With DFT-r2SCAN, we obtain for La₂Au₃ZnSi₄ (space group P-4m2) an electric field gradient (EFG) Vzz at lanthanum nuclei of 4.79 ×10²¹ V/m², a η of the EFG at La of 0.38, a magnitude of e²qQ/h at the La site of 23.8 MHz, a highest NQR transition frequency for La of 5.03 MHz, an electric field gradient (EFG) Vzz at zinc nuclei of -4.19 ×10²¹ V/m² and a η of the EFG at Zn of 0.00.

Calculations on Mn5PtC2 (space group Immm) with DFT-HSE06 yield a net magnetic moment μ of 2.37 μB/atom.

With r2SCAN+U, we obtain for La₃Al₂MoO₉ (space group P-3m1) a Curie–Weiss temperature of -82 K.

With DFT-r2SCAN, we obtain for La₂MoO₆ (space group P2₁/c) an electric field gradient (EFG) Vzz at lanthanum nuclei of -12.5 ×10²¹ V/m², a η of the EFG at La of 0.42, a magnitude of e²qQ/h at the La site of 62.0 MHz, a highest NQR transition frequency for La of 13.1 MHz, an electric field gradient (EFG) Vzz at molybdenum nuclei of -3.48 ×10²¹ V/m² and a η of the EFG at Mo of 0.47.

Calculations on Ti at the Al position in Al₂S₃ (aluminum sulfide) (space group I4₁/amd) (site 16h at 0 0.02 0.67, in the growth that favours it most) with r2SCAN with HSE06 band edges yield a defect formation energy E^f for a mid-gap Fermi level of 0.49 eV.

Calculations on R-3m BaNiF6(11-20) on R-3 MgPdF6(21-3-2) with r2SCAN+rVV10 with HSE06 band edges yield a valence band offset Ev(BaNiF₆) − Ev(MgPdF₆) of -0.76 eV and a conduction band offset Ec(BaNiF₆) − Ec(MgPdF₆) of -1.01 eV.

Calculations on BaAg₂MgV₂O₈ (space group P-3) with DFT-r2SCAN yield a B/G of 2.53, a longitudinal wave speed cL of 5.15 km s⁻¹, a transverse speed of sound of 2.62 km s⁻¹, a vm of 2.94 km s⁻¹, a ΘD of 367 K and a lower limit of lattice thermal conductivity of 1.0 W/(m·K).

Calculations on Zr₂Br₃Cl (space group Pmn2₁) with r2SCAN+rVV10 yield a hole density-of-states effective mass of 1.7 m₀, a valence band effective density of states Nv at 300 K of 5.5e+19 cm^-3 and an energy separation between the two highest valence bands of 0.06 eV.

Calculations on ZnIn₂SnP₄ (space group I-42m) with DFT-r2SCAN yield a crystallographic density Dx of 4.62 g/cc, a ΔE vs. competing phases of 7 meV per atom and an E_coh of 3.20 eV per atom.

With DFT-r2SCAN, we obtain for Ni₄GeAs₃ (space group P6₃/mmc) a volume of 14.0 Å^3/atom.

Calculations on Zn₃As₂ (zinc arsenide) (space group P4₂/nmc) with DFT-r2SCAN yield a ⟨q_Bader⟩(Zn) of 0.61 e and a ⟨q_Bader⟩(As) of -0.92 e.

Calculations on MgNbRhIr (space group F-43m) with DFT-r2SCAN yield a wavelength of the dip in R(λ) of 560 nm and a reflectivity at the dip of 44 %.

Calculations on Mg on Y's site in Y3IrO6 (space group R-3) with r2SCAN with HSE06 band edges (remark: further charges may be stable) yield a no-phonon line energy for electron trapping by the defect in charge state 0 of 2.89 eV, a lattice reorganization energy λ (e⁻ capture, initial q = 0) of 0.72 eV, a mean phonon energy of the q → q − 1 electron-capture transition with q = 0 of 71 meV, a lower bound to the Huang-Rhys S factor for electron capture at a centre in charge state 0 of 10.2, a classical activation energy for non-radiative electron capture by a centre of charge 0 of 1.61 eV and a luminescence band maximum for radiative capture of an electron by the defect with charge 0 of 2.16 eV.

With DFT-r2SCAN, we obtain for BaCaSn₆ (space group P-6m2) a lightness in the CIE L*a*b* color space of 85, a redness (a*) of 1, a yellowness (b*) of 1 and a C* of 1.

With r2SCAN+rVV10, we obtain for C15H14N2O3 (space group Cc) a volume of 9.1 Å^3/atom.

Calculations on NiAs-type RhBi (space group P63/mmc) with PBEsol with spin–orbit coupling yield a Drude plasma energy of 5.7 eV, a r.m.s. band velocity at the Fermi level of 0.61 ×10⁶ m/s, a logarithmic average phonon frequency ω_log of 8.3 meV, a coupling-weighted RMS phonon energy of 12 meV, an electron-phonon coupling constant λ times mean square phonon energy of 120 meV² and a phonon energy at 50% of the integrated e-ph coupling strength λ of 8.1 meV.